r2SCAN+rVV10 with HSE06 band edges run on orthorhombic AgCuS (100) on tetragonal BaCu₂O₂ (112) finished: valence band offset Ev(film) − Ev(substrate) = 1.29 eV, conduction band offset Ec(film) − Ec(substrate) = -0.16 eV
r2SCAN+rVV10 run on NaNpI₆ in R3̄, no. 148 finished: magnetic moment per atom = 0.00 μ_B/atom
HSE06 hybrid DFT run on podlesnoite (BaCa₂(CO₃)₂F₂), vacant F site (remark: further charges may be stable) finished: (+1/0) thermodynamic transition level above the valence band edge = 5.39 eV, (+1/0) thermodynamic transition level below the conduction band edge = 1.39 eV, (0/−1) thermodynamic transition level above the valence band edge = 6.60 eV, (0/−1) thermodynamic transition level below the conduction band edge = 0.18 eV
r2SCAN with spin–orbit coupling run on LaCoSb in Cmcm, no. 63 finished: orbital moment μL of Co for spins parallel to the c axis = 0.104 μB, Co orbital magnetic moment (spin quantization axis along a) = 0.101 μB
r2SCAN meta-GGA run on Cu₃Mn₄S₈ in Cm, no. 8 finished: mean net atomic charge of Cu from Bader analysis = 0.58 e, mean net atomic charge of Mn from Bader analysis = 1.30 e, mean net atomic charge of S from Bader analysis = -0.87 e
r2SCAN+rVV10 run on glassy Al₀.₃Mg₀.₂₈Si₀.₂₇Zr₀.₁₅OxNy (N/(N+O) = 0.5) (remark: a learned potential made the glass; this method failed its lab check; its conductivities tend to be low) finished: κAF at 100 K = 0.479 W m⁻¹ K⁻¹, κAF at 150 K = 0.728 W m⁻¹ K⁻¹, κAF at 200 K = 0.909 W m⁻¹ K⁻¹, κAF at 250 K = 1.04 W m⁻¹ K⁻¹, κAF at 400 K = 1.26 W m⁻¹ K⁻¹, κAF at 500 K = 1.33 W m⁻¹ K⁻¹
r2SCAN meta-GGA run on double perovskite Ba₂MgWO₆ finished: Ba RMS displacement per axis at 298 K = 0.074 Å, Mg RMS displacement per axis at 298 K = 0.072 Å, W RMS displacement per axis at 298 K = 0.053 Å, O RMS displacement per axis at 298 K = 0.080 Å
r2SCAN meta-GGA run on Y₂CuSn in Amm2, no. 38 finished: elastic stiffness constant C44 = 38.3 GPa, elastic stiffness constant C55 = 49.0 GPa, elastic stiffness constant C66 = 61.6 GPa